Yb(OH)3 (space group R-3) was studied in r²SCAN, where its electron density-of-states effective mass equals 18 mₑ, its N_c at 300 K equals 1.9e+21 cm⁻³, its splitting between the lowest CB and the next like-spin CB equals 0.05 eV, its energy separation to the opposite-spin conduction band minimum equals 3.64 eV, its hole eff. mass equals 6.3 mₑ and its valence band DOS mass equals 5.7 mₑ.

orthorhombic Cs₂I₄Zn (space group Pnma, No. 62) was studied in r2SCAN+rVV10 (remark: without LO-TO splitting), where its ω_max(Γ) equals 189 cm^-1.

Within r2SCAN+rVV10, tetragonal AlPS₄ (space group P4̄2c, No. 112) is found to have a CBM effective mass of 1.30 mₑ.

Within r²SCAN, diffusion of interstitial P in GaN (1- charge state) (remark: In r2SCAN a form with the displaced host atom further from the guest, or the host further rearranged, lies up to 0.5 eV below the lowest compact form; this method missed its lab check) is found to have a diffusion barrier in the (0 0 1) plane of 1.40 eV.

Within dielectric-dependent PBE0, Ba₀.₉Al₀.₁O₁.₀₅ on a 4H-SiC substrate (remark: a learned potential made the glass) is found to have a calculated insulator bandgap E_g of 4.111 eV.

rhombohedral N₄Sc₃Zr (space group R3̄m, No. 166) was studied in r²SCAN, where its formation energy per atom equals -2.15 eV atom⁻¹.

Within HSE06, orthorhombic Al₄MoNb₃ (space group Pmm2, No. 25) is found to have a density of states within about 0.4 eV of the Fermi energy of 0.526 states/eV per atom.

Within r2SCAN+rVV10, the (001) surface plane of monoclinic CdSeTeZn (space group Cc, No. 9) (terminated by Zn (out of CdZn), with TeSe beneath, from the bulk band edges) is found to have a surface electron affinity χ of 4.16 eV.